Computed values

Task: estimate the r²SCAN+rVV10 with HSE06 band edges result for Ba3V2O8(0001) (R-3m) on an InGaO3(0001) (P63/mmc) substrate.
Answer: valence offset (film less substrate) 2.96 eV and conduction offset (film less substrate) 5.01 eV

Task: estimate the r²SCAN shifted to the HSE06 gap result for PrHoS3 (Cmcm).
Answer: refractive index at long wavelengths 2.54, electronic permittivity 6.44, refractive index at 589 nm 2.73, birefringence at long wavelengths 0.091, birefringence at 589 nm 0.124 and onset of direct absorption at 1 per μm 2.53 eV

Task: estimate the DFT (r2SCAN) result for La3YS4 (Cmmm).
Answer: elastic constant (C11) 140 GPa, elastic constant (C12) 28.0 GPa, elastic constant (C13) 94.4 GPa, elastic constant (C22) 207 GPa, elastic constant (C23) 26.6 GPa and elastic constant (C33) 139 GPa

Q: What does DFT (r2SCAN) give for TaTc (Pm-3m)?
A: The bulk modulus is 274 GPa.

Q: What does hybrid DFT (HSE06) give for the (01-1) surface plane of In2SiS3 (P-1) (In termination above InS, from the bulk band edges)?
A: The surface ionization energy is 4.90 eV.

Task: estimate the DFT (r2SCAN) result for AlAgZn (P-6m2) (on the lattice of MgAgZn).
Answer: mean distance to the nearest neighbour 2.721 Å and mean distance from the Al site to its 14 nearest neighbours 2.988 Å

Task: estimate the r²SCAN+rVV10 result for V3Tc3MnRu (R3m).
Answer: energy of formation -0.35 eV/atom

Q: What does DFT (r2SCAN) give for YAgZn17 (R3m)?
A: The states at the Fermi level per eV per atom of its element (Y 4d) is 0.87, the states at the Fermi level per eV per atom of its element (Ag 4d) is 0.037 and the states at the Fermi level per eV per atom of its element (Zn 3d) is 0.006.

Q: What does r²SCAN+rVV10 give for a Sn_Al center (next to 1 As and 3 P) in Ga3Al3P5As (P2) (1 in 6)?
A: The substitution energy is 2.35 eV.

Task: estimate the r²SCAN+rVV10 result for Cs2ZnTiS4 (Fddd).
Answer: electron mass (along a) 1.2 m_e, electron mass (along c) 3.4 m_e and electron mass (along b) 4.8 m_e

Task: estimate the TM result for CuGa2PS2 (I-4m2) (+4.5% uniaxial strain along [001]) (remark: doubtful: the cell isn't fully relaxed).
Answer: mean electron mass 0.16 m_e

Q: What does r²SCAN with spin–orbit coupling give for electrons in the conduction band of La4Ti3O12 (R-3)?
A: The highest power factor over relaxation time (300 K) is 32 ×10¹⁰ W/(m K² s), the highest power factor over relaxation time (600 K) is 41 ×10¹⁰ W/(m K² s) and the highest power factor over relaxation time (900 K) is 41 ×10¹⁰ W/(m K² s).